First-principles data

ZrSnS4 in P3m1 | r2SCAN+D3(BJ) | volume of the conventional unit cell (Z = 1) 137.8 Å³ | volume per atom 22.97 Å³